* SrIr3Zn2 (P6/mmm, No. 191): r2SCAN meta-GGA L* value 87, CIELAB red-green coordinate a* -3, b* coordinate in CIELAB colour space 4, chroma C* 5
* Co2Al3Si (Fd-3m, No. 227): r2SCAN meta-GGA L* value 75, CIELAB red-green coordinate a* 0.00, b* coordinate in CIELAB colour space 7, chroma C* 7
* Ta2CrFe (Cmcm): r2SCAN meta-GGA L* value 81, CIELAB red-green coordinate a* 0.00, b* coordinate in CIELAB colour space 3, chroma C* 3
* RbMnRuAs2 (I-4m2, No. 119): r2SCAN meta-GGA L* value 65, CIELAB red-green coordinate a* 6, b* coordinate in CIELAB colour space 0.00, chroma C* 6
* Zr2IrSi2 (P4/mbm, No. 127): r2SCAN meta-GGA L* value 76, CIELAB red-green coordinate a* 0.00, b* coordinate in CIELAB colour space 0.00, chroma C* 0.00
* Ba2Au7Ge (P-4m2, No. 115): r2SCAN meta-GGA L* value 82, CIELAB red-green coordinate a* -4, b* coordinate in CIELAB colour space 6, chroma C* 7
* BiZrS2 (R-3m, No. 166): r2SCAN meta-GGA L* value 64, CIELAB red-green coordinate a* 7, b* coordinate in CIELAB colour space -9, chroma C* 12
* MgZrAgZn (F-43m, No. 216): r2SCAN meta-GGA L* value 77, CIELAB red-green coordinate a* 0.00, b* coordinate in CIELAB colour space -1, chroma C* 1
* SrPd3Zn2 (P6/mmm): r2SCAN meta-GGA L* value 81, CIELAB red-green coordinate a* -2, b* coordinate in CIELAB colour space -1, chroma C* 3
* Tc3P (I-42m): r2SCAN meta-GGA L* value 84, CIELAB red-green coordinate a* 0.00, b* coordinate in CIELAB colour space 1, chroma C* 1
* PdPtSn (P6_3/mmc, No. 194): r2SCAN meta-GGA L* value 76, CIELAB red-green coordinate a* 2, b* coordinate in CIELAB colour space 4, chroma C* 4
* La3MgAl2O9 (P-3m1, No. 164): r2SCAN meta-GGA L* value 34, CIELAB red-green coordinate a* -4, b* coordinate in CIELAB colour space -6, chroma C* 7
* YIr3Zn2 (P6/mmm): r2SCAN meta-GGA L* value 84, CIELAB red-green coordinate a* 0.00, b* coordinate in CIELAB colour space 8, chroma C* 8
* La2Au4InAl3 (P-4m2, No. 115): r2SCAN meta-GGA L* value 80, CIELAB red-green coordinate a* -5, b* coordinate in CIELAB colour space 11, chroma C* 12
* Ni9Ga2Ge (P4/mmm, No. 123): r2SCAN meta-GGA L* value 86, CIELAB red-green coordinate a* -4, b* coordinate in CIELAB colour space 6, chroma C* 7
* Y3Si2 (P4/mbm, No. 127): r2SCAN meta-GGA L* value 73, CIELAB red-green coordinate a* -1, b* coordinate in CIELAB colour space -2, chroma C* 3
* NaIrIn5 (P4/mmm): r2SCAN meta-GGA L* value 85, CIELAB red-green coordinate a* 0.00, b* coordinate in CIELAB colour space 1, chroma C* 1
* YRhCu (Cmcm, No. 63): r2SCAN meta-GGA L* value 78, CIELAB red-green coordinate a* 1, b* coordinate in CIELAB colour space -1, chroma C* 1
* Sr3Ir2Ge3 (Cmcm): r2SCAN meta-GGA L* value 72, CIELAB red-green coordinate a* -1, b* coordinate in CIELAB colour space 5, chroma C* 5
* Fe2NiAl (Immm, No. 71): r2SCAN meta-GGA L* value 77, CIELAB red-green coordinate a* 3, b* coordinate in CIELAB colour space 4, chroma C* 5
* Y2Cu3Si (Pmm2, No. 25): r2SCAN meta-GGA L* value 82, CIELAB red-green coordinate a* -2, b* coordinate in CIELAB colour space 18, chroma C* 18
* NiCu4Zn15 (P4/mmm): r2SCAN meta-GGA L* value 88, CIELAB red-green coordinate a* 2, b* coordinate in CIELAB colour space 2, chroma C* 3
* YSc2 (R-3m, No. 166): r2SCAN meta-GGA L* value 80, CIELAB red-green coordinate a* 0.00, b* coordinate in CIELAB colour space 3, chroma C* 3
* HfZn2Ge2 (Cmcm, No. 63): r2SCAN meta-GGA L* value 82, CIELAB red-green coordinate a* -1, b* coordinate in CIELAB colour space 0.00, chroma C* 1